Simulation summary

When the Be1 Re2 (100) surface [I4/mcm, tetragonal] is calculated with r2SCAN meta-GGA, the work function is 4.64 eV. When the (011) surface of Hf3AlC [Cmcm] is calculated with r2SCAN meta-GGA, the work function is 3.73 eV. When the Cu1 Nb1 Sn1 (010) surface [Pnma, orthorhombic] (3.9 Å slab) is calculated with HSE06 hybrid DFT, the work function is 4.40 eV. When the Co2 Ga1 Ti1 (110) surface [Fm-3m, cubic] (terminated by Co2 Ga1 Ti1 over Co2 Ga1 Ti1) is calculated with r2SCAN meta-GGA, the work function is 4.47 eV. We ran r2SCAN meta-GGA on the C40 tantalum disilicide (10-10) surface [P6$_{4}$22, hexagonal] and found that its work function is 4.02 eV. Experimentally, TaSi2 (P6222) has a work function of 4.71 eV (298 K). We ran r2SCAN meta-GGA on the Mg17 Sr2 (0001) surface [P6$_{3}$/mmc, hexagonal] (terminated by Mg over 3 Mg) and found that its work function is 3.77 eV. When the P6 Sc5 Zr1 (010) surface [C2/m, monoclinic] (11.1 Å slab) is calculated with vdW-DF-cx, the work function is 3.66 eV. We ran r2SCAN meta-GGA on the La6 O26 Sr21 (110) surface [I4/mmm, tetragonal] and found that its work function is 2.92 eV. When a (0001) film of Ir3Rh (about 11 Å thick) is calculated with HSE06 hybrid DFT, the work function is 5.62 eV. We ran r2SCAN meta-GGA on the Ba2 Ir3 Pd1 Sb4 (101) surface [P-4m2, tetragonal] (terminated by 2 Ba over IrSb) and found that its work function is 1.68 eV. When the B1 Co6 Ge2 (031) surface [Amm2, orthorhombic] (terminated by 2 Co over Ge) is calculated with r2SCAN meta-GGA, the work function is 4.43 eV. When the B1 Hf3 In1 (111) surface [Pm-3m, cubic] (terminated by B over Hf$_{3}$In) is calculated with r2SCAN meta-GGA, the work function is 5.20 eV. When the Ir2 Mn1 Te6 (010) surface [C2/m, monoclinic] (terminated by Ir2 Mn1 Te6 over Ir2 Mn1 Te6) is calculated with r2SCAN meta-GGA, the work function is 4.91 eV. When the Ca3 In2 N3 (001) surface [I4/mmm, tetragonal] is calculated with r2SCAN meta-GGA, the work function is 4.98 eV. We ran r2SCAN meta-GGA on the $\mathrm{Sc_{Zr}}$ defect (site 1 of 2) in a sheet of Se10 Sn1 Zr4 (6.25% Sc doping) (remark: doubtful) and found that its work function is 6.20 eV. When the A15 Mo$_{3}$Ir (111) surface (terminated by Ir over 3 Mo) is calculated with r2SCAN meta-GGA, the work function is 4.33 eV. When the Ir3 Ni4 (101) surface [I4/mmm, tetragonal] (terminated by a half-occupied layer of Ni over a half-occupied layer of Ir, a half-occupied layer of Ni, Ir, Ni and Ni) is calculated with r2SCAN meta-GGA, the work function is 4.70 eV. When the Ru1 Tc3 Y2 (10-12) surface [P6$_{3}$/mmc, hexagonal] is calculated with r2SCAN meta-GGA, the work function is 3.32 eV. We ran r2SCAN meta-GGA on the (110) surface of Er2Pd2In [P4/mbm] (ending in Pd over Er2Pd2) and found that its work function is 4.03 eV. When the Ge1 Nb1 Tc2 (110) surface [Fm-3m, cubic] is calculated with r2SCAN meta-GGA, the work function is 4.34 eV. We ran DFT (PBEsol) on the Al1 Rh2 Ta1 (110) surface [P4/mmm, tetragonal] (4.1 Å slab) and found that its work function is 4.53 eV. When the B1 Ir6 Zr2 (331) surface [Fm-3m, cubic] is calculated with r2SCAN meta-GGA, the work function is 4.49 eV. When the Ir1 La3 Sn1 (103) surface [Pnma, orthorhombic] is calculated with r2SCAN meta-GGA, the work function is 2.56 eV. When the Ru1 Sn1 (210) surface [P2$_{1}$3, cubic] is calculated with r2SCAN meta-GGA, the work function is 4.49 eV. When the Al2 Eu1 Ge2 (10-11) surface [P-3m1, trigonal] (terminated by Al over Ge) is calculated with r2SCAN meta-GGA, the work function is 3.39 eV. When the C1 Mg1 N2 Ti2 (01-12) surface [P-3m1, trigonal] is calculated with r2SCAN meta-GGA, the work function is 3.88 eV. When the (110) surface of L12 LaSn3 [Pm-3m] (ending in 2 Sn over LaSn) is calculated with r2SCAN meta-GGA, the work function is 4.19 eV. When the Zr$_{2}$InC MAX phase (0001) surface (terminated by Zr over C) is calculated with r2SCAN meta-GGA, the work function is 4.52 eV. We ran r2SCAN meta-GGA on the T-Mg$_{3}$Mn$_{2}$Al$_{18}$ (110) surface (terminated by 5 Al over 2 Al) and found that its work function is 4.26 eV. We ran r2SCAN meta-GGA on the In1 Ni1 O3 (021) surface [Pnma, orthorhombic] and found that its work function is 6.11 eV. We ran r2SCAN+rVV10 on the Co2 Hf3 Ni1 Si3 (11-20) surface [P3m1, trigonal] (7.9 Å slab) and found that its work function is 4.02 eV. When the Mn1 Pd6 Ti1 (112) surface [P4/mmm, tetragonal] (terminated by Mn1 Pd6 Ti1 over Mn1 Pd6 Ti1) is calculated with r2SCAN meta-GGA, the work function is 4.71 eV.